Computed values

Within LDA, triclinic Nb2AgCl12 (P-1, triclinic) is found to have a volume of the conventional unit cell (Z = 1) of 336.2 Å³.

trigonal LiTlHfF6 (P312, trigonal) was studied in HSE06, where its volume of the conventional unit cell (Z = 1) equals 159.5 Å³.

orthorhombic Cu3AsS4 (Pmn21, orthorhombic) was studied in r²SCAN, where its volume of the conventional unit cell equals 289.1 Å³, its number of atoms in the cell equals 16 and its volume per atom equals 18.07 Å³.

Within r²SCAN+U, hexagonal FeScO3 (P63/mmc, hexagonal) is found to have a volume of the conventional unit cell (Z = 2) of 112.9 Å³.

Within GGA-PBE, RbKTe (P4/nmm) is found to have a volume of the conventional unit cell of 273.7 Å³ and a number of atoms in the cell of 6.

Within r²SCAN, hexagonal K4Pt3Bi2 (P-62m, hexagonal) is found to have a volume of the conventional unit cell of 241.1 Å³, a number of atoms in the cell of 9 and a volume per atom of 26.79 Å³.

Within GGA-PBEsol, tetragonal UCu2Si2 (P4/nmm, tetragonal) is found to have a volume of the conventional unit cell of 152.0 Å³ and a number of atoms in the cell of 10.

Within PET-OMAD-S (machine-learned potential), tetragonal TaNbP2 (P4/mmm, tetragonal) is found to have a volume of the conventional unit cell of 63.39 Å³ and a number of formula units Z of 1.

Nb2SiN (P4/mmm) was studied in PET-OMAD-S (machine-learned potential), where its volume of the conventional unit cell equals 54.79 Å³ and its number of atoms in the cell equals 4.

Within GGA-PBEsol, cubic FeSi (Fm-3m, cubic) (remark: not the ground state) is found to have a volume of the conventional unit cell of 100.2 Å³ and a number of atoms in the cell of 8.

cubic Nb2MoPt (Fm-3m, cubic) was studied in TM, where its volume of the conventional unit cell (Z = 4) equals 264.4 Å³ and its volume per atom equals 16.53 Å³.

MgPtO2 (R-3m) was studied in SevenNet-0 (machine-learned potential), where its volume of the conventional unit cell (hexagonal axes, Z = 3) equals 140.7 Å³.

Within RPBE, Au is found to have a volume of the conventional unit cell of 74.11 Å³ and a number of atoms in the cell of 4.

orthorhombic ordered Hf0.75Ti0.25Ir (Imm2, orthorhombic) was studied in GGA-PBEsol, where its volume of the conventional unit cell (16 atoms) equals 263.2 Å³ and its volume per atom equals 16.45 Å³.

Within r²SCAN, orthorhombic V2Pd5Cu (Cmmm, orthorhombic) is found to have a volume of the conventional unit cell of 226.6 Å³, a number of atoms in the cell of 16 and a volume per atom of 14.16 Å³.

β-Si3N4 was studied in r²SCAN+rVV10, where its volume of the conventional unit cell (Z = 2) equals 145.2 Å³.